First-principles data

With r2SCAN + SOC, we obtain for Sr2MnGe2O7 (P-421m, tetragonal) a MAE density of 0.038 MJ/m³ and an anisotropy energy E_ani of 0.044 meV per magnetic atom.
With r2SCAN+rVV10, we obtain for gold fluoride (AuF2) (Immm, orthorhombic) an rms vibrational amplitude of Au in the a direction at 298 K of 0.077 Å, a √⟨u_b²⟩ of Au at 298 K of 0.138 Å, an Au c-axis RMS displacement at 298 K of 0.132 Å, an rms vibrational amplitude of F in the a direction at 298 K of 0.104 Å, a √⟨u_b²⟩ of F at 298 K of 0.170 Å and a F c-axis RMS displacement at 298 K of 0.136 Å.
With SevenNet-0 (machine-learned potential), we obtain for strontium copper oxide (SrCuO2) (Cmmm, orthorhombic) a bulk modulus B of 109 GPa.
Calculations on an arsenic vacancy defect in ordered InAs0.875P0.125 (F-43m, cubic) (Wyckoff site 4a, (x, y, z) = (0, 0, 0), atomic chemical potentials minimizing the defect formation energy) with r2SCAN+rVV10 with HSE06 band edges (remark: further charges may be stable) yield a defect formation energy of the +3 charge state for EF at the valence band edge of 1.58 eV, a defect formation energy of the +2 charge state for EF at the valence band edge of 1.82 eV, a defect formation energy of the +1 charge state for EF at the valence band edge of 1.37 eV and a defect formation energy of the 0 charge state for EF at the valence band edge of 1.90 eV.
Calculations on potassium sodium zinc telluride (KNaZnTe2) (C2/c, monoclinic) with r2SCAN+rVV10 yield a Te-site Vzz of -16.4 ×10²¹ V/m² and an asymmetry parameter of the electric field gradient at Te of 0.85.
Calculations on ScCuAg2 intermetallic (P4mm, tetragonal) with DFT-r2SCAN yield a density of 7.901 g/cm3, a nearest-neighbor distance averaged over all atoms of 2.765 Å, a lattice parameter along the a axis of 3.329 Å, a unit cell dimension c of 6.149 Å and a Cu-site bond length averaged over the 14 nearest neighbours of 2.965 Å.
Calculations on the (100) surface plane of Ba2Ag(PO4)2 (C2/m, monoclinic) (top layer half a layer of Ag, then O) with DFT-r2SCAN yield a γ_surf of 0.60 J m-2.
Calculations on a silicon substitutional on gallium in strontium lanthanum gallium oxide (SrLaGaO4) (I4mm, tetragonal) (in the growth environment that most promotes this defect) with r2SCAN with HSE06 band edges (remark: further charges may be stable) yield a formation energy with the Fermi level at midgap of 0.69 eV.
With DFT-r2SCAN, we obtain for an arsenic vacancy defect adjacent to a tellurium substitutional on arsenic in gallium arsenide (GaAs) (remark: the host may rearrange around Te_As–v_As(0); Te_As–v_As can rearrange into a lower defect; v_As can rearrange into a lower defect) an Eb for Te_{As} (q = +1) + Vac_{As} (q = -1) ⇌ (Te_{As}-Vac_{As}) (q = 0) (energy released on pairing) of 0.63 eV.
With r2SCAN+SOC, we obtain for zirconium germanide (Zr2Ge) (I4/mcm, tetragonal) a mean atomic volume of 20.0 A^3/atom.
Calculations on a hydrogen vacancy defect in C2H10As2N2O4 (C2/c, monoclinic) (at (0.15, 0.19, 0.95), Wyckoff 8f, μi from equilibrium with the crystal's decomposition phases) with r2SCAN+rVV10 with HSE06 band edges yield a defect formation energy of the +1 charge state for EF at the valence band edge of 1.03 eV, a defect formation energy of the 0 charge state for EF at the valence band edge of 2.10 eV and a defect formation energy of the -1 charge state for EF at the valence band edge of 3.28 eV.
Calculations on La2Si2O7 (Fd-3m) with B3LYP yield a theoretical minimum direct band gap of 6.131 eV.